DFT results

When Y5Ni2Ge (space group #140) is calculated with r2SCAN, the field gradient Vzz (Ni) is -4.05 ×10²¹ V/m², the field gradient's asymmetry (Ni) is 0.58, the quadrupole coupling size (Ni) is 15.9 MHz, the highest NQR line (Ni) is 8.36 MHz, the field gradient Vzz (Ge) is -1.53 ×10²¹ V/m² and the field gradient's asymmetry (Ge) is 0.00.
We ran r2SCAN on Th(CO3)2 (space group #15) and found that its field gradient Vzz (Th) is -22.4 ×10²¹ V/m², its field gradient's asymmetry (Th) is 0.18, its quadrupole coupling size (Th) is 1683 MHz, its highest NQR line (Th) is 502 MHz, its field gradient Vzz (C) is 2.82 ×10²¹ V/m² and its field gradient's asymmetry (C) is 0.25.
When Tl3HgZn2F9 (space group #164) is calculated with r2SCAN, the field gradient Vzz (Zn) is 0.35 ×10²¹ V/m², the field gradient's asymmetry (Zn) is 0.00, the quadrupole coupling size (Zn) is 1.03 MHz and the highest NQR line (Zn) is 0.309 MHz.
When LaPuZn2Sb2O2 (space group #99) is calculated with r2SCAN, the field gradient Vzz (La) is 9.86 ×10²¹ V/m², the field gradient's asymmetry (La) is 0.02, the quadrupole coupling size (La) is 49.1 MHz, the highest NQR line (La) is 10.5 MHz, the field gradient Vzz (Zn) is 1.15 ×10²¹ V/m² and the field gradient's asymmetry (Zn) is 0.84.